- Ga4As2BiP [I-4]: HSE12s volume of the conventional unit cell 386.2 Å³, number of atoms in the cell 16, volume per atom 24.14 Å³
- Li2PtF6 [P42/mnm, no. 136]: DFT (r2SCAN) cell volume V (Z = 2) 194.9 Å³, volume per atom 10.83 Å³
- Li2TbO2 [I4/mmm]: DFT (r2SCAN) cell volume (10 atoms) 96.90 Å³
- cubic Laves phase LaAl2: CHGNet 0.3.0 (machine-learned potential) volume of the conventional unit cell (24 atoms) 539.6 Å³